DFT results

Pt₂HfIn [No. 194] was studied in DFT (r2SCAN), where its position of the reflectivity dip equals 600 nm and its dip reflectivity R_dip equals 33 %. Within DFT (r2SCAN), Ca₂Mg₃Pt₂Sn [No. 8] is found to have a position of the reflectivity dip of 410 nm and a dip reflectivity R_dip of 46 %. ZrTaIr6 [P4/mmm] was studied in DFT (r2SCAN), where its position of the reflectivity dip equals 700 nm and its dip reflectivity R_dip equals 48 %. Within DFT (r2SCAN), LaAu₄Al [No. 65] is found to have a position of the reflectivity dip of 410 nm and a dip reflectivity R_dip of 33 %. Within DFT (r2SCAN), KZnIn₆ [No. 123] is found to have a position of the reflectivity dip of 480 nm and a dip reflectivity R_dip of 64 %. Within DFT (r2SCAN), MgSn [No. 166] is found to have a position of the reflectivity dip of 520 nm and a dip reflectivity R_dip of 59 %. Sc₅NiPd₄ [No. 123] was studied in DFT (r2SCAN), where its position of the reflectivity dip equals 450 nm and its dip reflectivity R_dip equals 26 %. TiNiZn₃ [No. 221] was studied in DFT (r2SCAN), where its position of the reflectivity dip equals 450 nm and its dip reflectivity R_dip equals 42 %. Within r2SCAN+rVV10, K₂CuTe₂ [No. 12] is found to have a position of the reflectivity dip of 570 nm and a dip reflectivity R_dip of 6 %. Within DFT (r2SCAN), BaLaRh₄ [No. 216] is found to have a position of the reflectivity dip of 450 nm and a dip reflectivity R_dip of 47 %. ZrRu₅Ga₄ [No. 123] was studied in DFT (r2SCAN), where its position of the reflectivity dip equals 720 nm and its dip reflectivity R_dip equals 37 %. Within DFT (r2SCAN), Mg15In4Ga [P4/mmm] is found to have a position of the reflectivity dip of 520 nm and a dip reflectivity R_dip of 79 %. Within DFT (r2SCAN), Hf₂AlN MAX phase [No. 194] is found to have a position of the reflectivity dip of 580 nm and a dip reflectivity R_dip of 45 %. TaTeSe [No. 11] was studied in r2SCAN+rVV10, where its position of the reflectivity dip equals 440 nm and its dip reflectivity R_dip equals 25 %. Ca₃Mg₂Al₄ [No. 12] was studied in DFT (r2SCAN), where its position of the reflectivity dip equals 460 nm and its dip reflectivity R_dip equals 56 %. Pr₃InO [No. 221] was studied in DFT (r2SCAN), where its position of the reflectivity dip equals 470 nm and its dip reflectivity R_dip equals 56 %. Hf₃NiAl₃Ge₂ [No. 189] was studied in DFT (r2SCAN), where its position of the reflectivity dip equals 440 nm and its dip reflectivity R_dip equals 47 %. Within DFT (r2SCAN), YScIr₂ [No. 123] is found to have a position of the reflectivity dip of 420 nm and a dip reflectivity R_dip of 32 %. La₆SeBr₈ [No. 148] was studied in r2SCAN+rVV10, where its position of the reflectivity dip equals 670 nm and its dip reflectivity R_dip equals 36 %. Within DFT (r2SCAN), Mg₃Ir [No. 194] is found to have a position of the reflectivity dip of 660 nm and a dip reflectivity R_dip of 54 %. Ca₄Ag₃Ga [No. 25] was studied in DFT (r2SCAN), where its position of the reflectivity dip equals 580 nm and its dip reflectivity R_dip equals 63 %. Within DFT (r2SCAN), ScPd2ZnGa2 [P-3m1] is found to have a position of the reflectivity dip of 410 nm and a dip reflectivity R_dip of 40 %. Ca₂SiN₂ [No. 64] was studied in DFT (r2SCAN), where its position of the reflectivity dip equals 670 nm and its dip reflectivity R_dip equals 15 %. Within DFT (r2SCAN), YAg₂Sb₂ [No. 63] is found to have a position of the reflectivity dip of 610 nm and a dip reflectivity R_dip of 46 %.